Computed values

| Compound | Space group | Functional | Remark | Result |
|---|---|---|---|---|
| ZrSnS4 | P2/m | r²SCAN+D3(BJ) | - | unit cell volume (Z = 1) 138.3 Å³ |
| AuAgCa4N2 | #38 | r2SCAN | - | volume of the unit cell 318.1 Å³; number of formula units Z 2 |
| ReSSe | #160 | PBE+D3(BJ) | - | cell volume (hexagonal axes) 161.0 Å³; number of formula units Z 3 |
| CsCl-type HgCa | #221 | revPBE | - | unit cell volume 51.84 Å³; number of formula units Z 1 |
| W2NbTa2C5 | #166 | PET-MAD-S 1.6 (machine-learned potential) | - | volume of the conventional unit cell (hexagonal axes) 325.2 Å³; number of formula units Z 3; volume per atom 10.84 Å³ |
| Cu4AgCo | #8 | PBEsol | - | conventional cell volume 145.8 Å³; number of formula units Z 2; volume per atom 12.15 Å³ |
| Hg3ZnSe4 | Amm2 | PET-MAD-S 1.6 (machine-learned potential) | - | volume of the conventional unit cell 445.7 Å³; number of atoms in the cell 16; volume per atom 27.86 Å³ |
| Sn4Ni3 | #12 | PET-OMat-S (machine-learned potential) | - | unit cell volume 254.9 Å³; number of formula units Z 2; volume per atom 18.20 Å³ |
| Fe11VY | #44 | r2SCAN | - | unit cell volume 346.1 Å³; number of formula units Z 2 |
| KFeO2 (potassium monoferrite) | #227 | PBEsol | not the ground state | unit cell volume (32 atoms) 570.3 Å³; volume per atom 17.82 Å³ |
| omega-titanium | - | GFN1-xTB (tight binding) | - | conventional cell volume 54.55 Å³; number of atoms in the cell 3 |
| Sn4Sc3B | #2 | r2SCAN | - | unit cell volume 1744 Å³; number of formula units Z 10 |
| Sr6PS4 | #63 | r²SCAN+rVV10 | - | cell volume 1275 Å³; number of atoms in the cell 44 |
| WNbKO6 | #143 | r2SCAN | - | unit-cell volume 423.4 Å³; number of formula units Z 3; volume per atom 15.68 Å³ |
| MgLa3 | Pm-3m | MACE-MPA-0 (machine-learned potential) | - | unit cell volume 136.0 Å³; number of formula units Z 1 |
| Ta2NbW9 | Immm | PBEsol | - | volume of the conventional unit cell 385.5 Å³; number of atoms in the cell 24 |